Crystal; Space group; Theory; Remark; Result
Al3CuCo; I4mm; PBE; -; conventional cell volume (10 atoms) 132.9 Å³
SrSc2TiO6; P4/mmm; MACE-MPA-0 (machine-learned potential); -; "conventional cell volume 129.2 Å³; number of atoms in the cell 10"
Pd2La2Te; P4/mbm; MACE-MPA-0 (machine-learned potential); -; "conventional cell volume 257.0 Å³; number of formula units Z 2"
InAg; Pm-3m; PBE; -; "conventional cell volume (2 atoms) 42.91 Å³; volume per atom 21.45 Å³"
ZrGeO4; I41/a; PET-OMat-S (machine-learned potential); -; conventional cell volume (24 atoms) 258.1 Å³
Au2Ta3; I4/mmm; EAM (force field); doubtful: it relaxed to a cell whose proportions differ from the given one's by over 8%; conventional cell volume (Z = 2) 182.5 Å³
AgTa35Te5Se5; P2; r²SCAN+rVV10; -; "conventional cell volume 916.8 Å³; number of atoms in the cell 46; volume per atom 19.93 Å³"
Au3Pd5; Cmmm; r²SCAN; -; "conventional cell volume 253.9 Å³; number of atoms in the cell 16"
ZrGeSb; P4/nmm; HISS; -; conventional cell volume (6 atoms) 124.2 Å³
P6S19; P1; r²SCAN+D4; -; "conventional cell volume 667.5 Å³; number of atoms in the cell 25"
SrSiN2; I-42d; SevenNet-l3i5 (machine-learned potential); -; "conventional cell volume 215.1 Å³; number of formula units Z 4"
MoLaBa2O6; C2/m; r²SCAN+U; -; "conventional cell volume 319.2 Å³; number of formula units Z 2"
lanthanum oxyselenide (La2O2Se); P-3m1; PBE; -; "conventional cell volume 104.5 Å³; number of formula units Z 1; volume per atom 20.90 Å³"
ZnAg2Pt6; Fmmm; HSE06; -; "conventional cell volume 555.4 Å³; number of formula units Z 4"
copper(II) selenide (CuSe); Cmcm; PBE+D3(BJ); -; "conventional cell volume 463.3 Å³; number of formula units Z 12"
BaPdIn; P213; r²SCAN+SOC; -; "conventional cell volume 377.0 Å³; number of formula units Z 4"
Cd5ZnTe6; P31m; PBEsol; -; "conventional cell volume 397.5 Å³; number of formula units Z 1"
Pt6FeMn; P4/mmm; PBE; -; conventional cell volume (Z = 1) 120.3 Å³
ruthenium sesquisilicide (Ru2Si3); P63/mmc; rMS-RPBEl; -; conventional cell volume (Z = 2) 147.6 Å³
V2Ce; P6/mmm; r²SCAN; -; "conventional cell volume (Z = 1) 56.32 Å³; volume per atom 18.77 Å³"
D019 GaFe3; -; PET-OMat-S (machine-learned potential); -; conventional cell volume (8 atoms) 97.37 Å³
HfGeF8; C2/c; r²SCAN+rVV10; -; conventional cell volume (40 atoms) 523.2 Å³
BP; Fm-3m; PET-OMat-S (machine-learned potential); -; conventional cell volume (Z = 4) 77.63 Å³
Ca5Zn3; I4/mcm; r²SCAN; -; conventional cell volume (Z = 4) 937.9 Å³